{"compound": "MgGaSn2", "space_group": "P4/mmm", "method": "DFT (r2SCAN)", "formation energy [eV per atom]": 0.1}
{"compound": "C14H11NO", "space_group": "#2", "method": "r2SCAN+rVV10", "formation energy [eV per atom]": -0.1}
{"compound": "MgMn2B6", "space_group": "#71", "method": "DFT (r2SCAN)", "formation energy [eV per atom]": -0.2}
{"compound": "BiGaSe2", "space_group": "R-3m", "method": "r2SCAN+D4", "formation energy [eV per atom]": -0.3}
{"compound": "Ti5Pd", "space_group": "Cmmm", "method": "DFT (r2SCAN)", "formation energy [eV per atom]": -0.2}
{"compound": "CuMg3O4", "space_group": "#221", "method": "DFT (r2SCAN)", "formation energy [eV per atom]": -2.4}
{"compound": "AgCuZnGeSe4", "space_group": "#82", "method": "r2SCAN+rVV10", "formation energy [eV per atom]": -0.4}
{"compound": "Cu5BO3Se", "space_group": "#1", "method": "r2SCAN+rVV10", "formation energy [eV per atom]": -0.9}